Crystal & Symmetry & Method & Unit cell volume [Å³] & Number of formula units Z & Volume per atom [Å³] \\
\hline
InTe & Pnnm & TPSS & 252.4 & 4 & 31.55 \\